DFT results

With DFT-LDA, we obtain for tetragonal RbNaPb2Cl6 (rubidium sodium lead chloride) (P4/mmm, tetragonal) a conventional cell volume of 331.5 Å³, a number of formula units Z of 1 and a volume per atom of 33.15 Å³.